Calculations on CsAgInBr6 in C2 with HSE06 yield a calculated Eg of 1.20 eV. Calculations on Tl2F5 in C2/c with r²SCAN yield an average Bader volume of Tl of 15.9 Å³ and an average Bader volume of F of 13.1 Å³.